formula  symmetry  theory  remark  total magnetic moment [μB/formula unit]
cubic LiPd6Pt  Fm-3m  r²SCAN  -  1.10
Bi2PdHfSe6  P3  r2SCAN+rVV10  -  0.00
monoclinic CoNi2Ge2  C2/c  r²SCAN  -  0.00
monoclinic LiSbBr4  P2/m  r2SCAN+rVV10  -  0.00
monoclinic Ru2IrRhCo3  Pm  r²SCAN  another spin order may be lower  6.50
monoclinic lithium metavanadate  -  GGA-PBEsol  -  0.00
tetragonal CrNi6Bi  P4/mmm  WC  another spin order may be lower  2.52
Fe2OF3  C2/m  r2SCAN+rVV10  -  0.14
orthorhombic lutetium nickelate  Pnma  r²SCAN  -  1.0
hexagonal Th3RuAl5  P-62m  GGA-PBEsol  -  0.00
Hg2Zn3S5  Imm2  r2SCANh  -  0.00
Fe4CoIr7  Cmmm  HSEsol  not the ground state  17.28
tetragonal CaBeO2  I-42d  r2SCAN+rVV10  -  0.00
orthorhombic molybdenum diphosphide  Cmc2_1  GGA-PBE  -  0.00
monoclinic Cd2Pb2As3N  C2  r2SCAN+rVV10  -  0.00
monoclinic ferrous chloride  P2_1  r2SCAN+rVV10  not the ground state  0.00
cubic UNi4In  F-43m  r²SCAN  -  0.41
cubic Sr2Pd  Fm-3m  r²SCAN  -  0.00
tetragonal ZrRh2Te  P4/nmm  GGA-PBE  -  0.00
trigonal Ca2CuZn2P3  P3m1  r2SCAN+rVV10  -  0.00
tetragonal Sr4MoWCr2O12  I4/mmm  rSCAN  not the ground state; doubtful  4.50
cubic NbCo4Pt  F-43m  PBEsol+SOC  -  4.46
orthorhombic CuMnVO4  Cmcm  r2SCAN+U  -  0.00
V2Pt2SSe7  P3m1  LDA  another spin order may be lower  2.49
rhombohedral PuO  R-3m  r²SCAN  -  0.00
TaO2F  P-6m2  r²SCAN  -  0.00
YPtAs  P63/mmc  r2SCAN+D4  -  0.00
triclinic NiFe3O6  P1  r2SCAN+U  the magnetic order is undecided  4.0
orthorhombic PoO(OH)F  P2_12_12_1  r2SCAN+rVV10  -  0.00
tetragonal FeRh2  I4/mmm  r²SCAN  -  5.52
monoclinic LiCe2Cl6  P2_1/c  r2SCAN+U  -  3.00
Tl2PuCl6  P-3m1  r²SCAN  another spin order may be lower  4.00